Formula & Symmetry & Theory & Saturation magnetization [T] & DOS spin polarization at E$_{F}$ [%] \\
\hline
PdCr$_{3}$S$_{6}$ & R$\bar{3}$, No. 148 & r2SCAN meta-GGA & 0.14 & -83 \\
PdRhVS$_{4}$ & Imma, No. 74 & r2SCAN meta-GGA & 0.15 & -4 \\